Calculated properties

- β-silicon nitride, Si-site Hf next to Si-site Mg (Hf(Si)–Mg(Si)): HSE06 (remark: the host may rearrange around Hf_Si–Mg_Si(+1)) pair binding energy (Fermi energy at the valence band edge, positive = bound) 0.68 eV
- β-gallium oxide, Ga-site Ca next to O-site F (Ca(Ga)–F(O)): HSE06 pair binding energy (Ca(Ga)[0] + F(O)[+] ⇌ (Ca(Ga)–F(O))[+], positive = bound) 0.53 eV, pair binding energy (Ca(Ga)[−] + F(O)[+] ⇌ (Ca(Ga)–F(O))[0], positive = bound) 0.85 eV
- monoclinic zirconia [P21/c, #14], Zr-site Ti next to a Zr vacancy (Ti(Zr)–V(Zr)): r2SCAN (remark: some electrons of Ti_Zr–v_Zr(-5) may be the host's own; Ti_Zr–v_Zr(-5) may not be converged; Ti_Zr–v_Zr can rearrange into a lower defect; v_Zr can rearrange into a lower defect) pair binding energy (Ti(Zr)[−] + V(Zr)[4−] ⇌ (Ti(Zr)–V(Zr))[5−], positive = bound) -0.44 eV
- IGZO (InGaZnO4) [P2/m, #10], Zn on the Ga site next to a Ga vacancy (Zn(Ga)–V(Ga)), ordered mixed crystal: PBE0 (remark: the host may rearrange around Zn_Ga–v_Ga(-1); the host may rearrange around v_Ga(0); v_Ga can rearrange into a lower defect) pair binding energy (Zn(Ga)[−] + V(Ga)[0] ⇌ (Zn(Ga)–V(Ga))[−], positive = bound) 0.20 eV